Computed values

Hf4Co4Ge7 [I4/mmm]; r²SCAN; calculated density 10.94 g/cm^3; signed distance to the hull of all other phases (positive above) 16 meV atom⁻¹; crystal binding energy relative to isolated atoms 5.26 eV per atom; DOS at the Fermi level 0.46 per eV per atom
CdSbS₂Cl [Pnma, no. 62], In incorporated on the Cd sublattice, optimal growth conditions for forming the defect; r2SCAN with HSE06 band edges; energy of formation for net charge +1 with the electron chemical potential at the VBM -1.33 eV; energy of formation for net charge -1 with the electron chemical potential at the VBM 3.08 eV